Calculated properties

Within r2SCAN+rVV10, Ti$_2$V$_3$P$_5$ (titanium vanadium phosphide) (Cmcm) is found to have a unit cell volume of 1182 Å³ and a number of atoms in the cell of 80.
Ti4Pt4Sn3Si (P-43m) was studied in PET-OMAD-S (machine-learned potential), where its unit cell volume (12 atoms) equals 224.2 Å³.
Within GGA-PBE, TiNiSi$_4$ (titanium nickel silicide) (R-3m) is found to have a unit cell volume (hexagonal axes, 18 atoms) of 267.5 Å³ and a volume per atom of 14.86 Å³.
Within PET-OMAD-S (machine-learned potential), the Sn-Au-In compound Sn$_2$AuIn (Fm-3m) is found to have a unit cell volume of 373.2 Å³ and a number of formula units Z of 4.
stannite-type Cu$_2$CoSnS$_4$ was studied in r2SCANh, where its unit cell volume equals 312.5 Å³ and its number of formula units Z equals 2.
Within r²SCAN, FeRuP$_4$ (iron ruthenium phosphide) (P2/m) is found to have a unit cell volume of 81.78 Å³, a number of formula units Z of 1 and a volume per atom of 13.63 Å³.
Within GGA-PBEsol, La$_2$CaSnO$_6$ (lanthanum calcium tin oxide) (R-3) is found to have a unit cell volume (hexagonal axes, Z = 3) of 431.8 Å³.
Within r²SCAN, the Lu-Mg-Ni-In compound LuMgNiIn$_4$ (P4/mmm) is found to have a unit cell volume (7 atoms) of 149.4 Å³.